First-principles data

LiAgH2F8 (P-1); r²SCAN+rVV10 shifted to the HSE06 gap; n(0) 1.81; high-frequency dielectric constant ε∞ 3.28; index of refraction at 589 nm 1.90; Δn (long-wavelength limit) 0.098; birefringence at 589 nm 0.108; Abbe's number 12
B6 Bi4 O15 (C2/c); r²SCAN shifted to the HSE06 gap with spin–orbit coupling; n(0) 2.18; high-frequency dielectric constant ε∞ 4.74; index of refraction at 589 nm 2.25; Δn (long-wavelength limit) 0.015; birefringence at 589 nm 0.018; Abbe's number 21